Computed values

L10 MnGa (space group P4/mmm) by r²SCAN with spin-orbit coupling in second variation -> orbital contribution μ_L to the moment of the most magnetic atom in r²SCAN 0.006 μ_B
monoclinic Mn2WF7 (space group C2/m) by r²SCAN with spin-orbit coupling in second variation -> orbital contribution μ_L to the moment of the most magnetic atom in r²SCAN 0.002 μ_B
rhombohedral VReCl6 (space group R3) by r²SCAN with spin-orbit coupling in second variation -> orbital contribution μ_L to the moment of the most magnetic atom in r²SCAN -0.042 μ_B